Q: What does SevenNet-l3i5 (machine-learned potential) give for Mg3ZnSe4 [#221]?
A: The conventional cell volume is 164.4 Å³ and the number of formula units Z is 1.

Q: What does HSE06 give for Ca6Ge2Se3S5 [#6]?
A: The conventional cell volume is 377.1 Å³ and the number of formula units Z is 1.

Q: What does PBEsol give for HfSn2SiO8 [#71]?
A: The conventional cell volume is 268.7 Å³ and the number of formula units Z is 2.

Q: What does PBEsol give for Sr2Se5S [#1]?
A: The conventional cell volume is 215.8 Å³ and the number of formula units Z is 1.

Q: What does PET-OMAD-S (machine-learned potential) give for MgY3Ga2 [#123]?
A: The conventional cell volume (6 atoms) is 140.1 Å³.

Q: What does r2SCAN give for ZnZr2F11 [C2/c]?
A: The conventional cell volume is 759.9 Å³ and the number of atoms in the cell is 56.

Task: estimate the PBEsol result for ScHfAuZn [#99].
Answer: conventional cell volume 72.84 Å³, number of formula units Z 1 and volume per atom 18.21 Å³

Q: What does SCAN+rVV10 give for TaNbMo4 [#164]?
A: The conventional cell volume is 96.68 Å³ and the number of atoms in the cell is 6.

Task: estimate the r2SCAN+SOC result for Pt2Cu2AsPS4 [Cm].
Answer: conventional cell volume 340.6 Å³ and number of atoms in the cell 20

Task: estimate the PBEsol result for CuGeSiP3 [#8].
Answer: conventional cell volume (Z = 2) 219.7 Å³

Task: estimate the PBEsol result for epsilon-In2S3.
Answer: conventional cell volume (hexagonal axes, 30 atoms) 659.1 Å³ and volume per atom 21.97 Å³

Q: What does vdW-DF3-opt2 give for RbRhSe2 [#166]?
A: The conventional cell volume (hexagonal axes) is 285.8 Å³, the number of atoms in the cell is 12 and the volume per atom is 23.82 Å³.

Q: What does r2SCAN give for Ru4Pt3 [#139]?
A: The conventional cell volume is 200.4 Å³, the number of formula units Z is 2 and the volume per atom is 14.31 Å³.

Task: estimate the r2SCAN result for KNa2Cu3Te3 [#187].
Answer: conventional cell volume 228.8 Å³ and number of atoms in the cell 9

Q: What does vdW-DF-cx give for C15 NaPt2 [#227]?
A: The conventional cell volume is 425.1 Å³, the number of formula units Z is 8 and the volume per atom is 17.71 Å³.

Q: What does PBEsol give for Ba2YO4 [I4/mmm]?
A: The conventional cell volume (14 atoms) is 251.1 Å³.

Q: What does HSE06 give for Ti2SiGeO8 [#119]?
A: The conventional cell volume (24 atoms) is 239.9 Å³.

Q: What does EAM (force field) give for W3Pt [#221]?
A: The conventional cell volume (4 atoms) is 69.28 Å³ and the volume per atom is 17.32 Å³.

Q: What does r2SCAN give for LiCu2PS4 [Pmn21]?
A: The conventional cell volume is 286.4 Å³ and the number of formula units Z is 2.

Task: estimate the r2SCAN result for Mo3CrRh12 [#187].
Answer: conventional cell volume 222.4 Å³, number of atoms in the cell 16 and volume per atom 13.90 Å³

Task: estimate the PBEsol result for AgAl [Pmmn].
Answer: conventional cell volume (Z = 2) 64.33 Å³

Q: What does HSE06+D3 give for Bi2S2Se [R-3m]?
A: The conventional cell volume (hexagonal axes) is 410.7 Å³ and the number of formula units Z is 3.

Task: estimate the r2SCAN+rVV10 result for Ru5Rh4 [R-3m].
Answer: conventional cell volume (hexagonal axes) 364.5 Å³ and number of formula units Z 3

Q: What does r2SCAN give for Al7P2As3Sb2 [R3m]?
A: The conventional cell volume (hexagonal axes, Z = 3) is 1006 Å³ and the volume per atom is 23.94 Å³.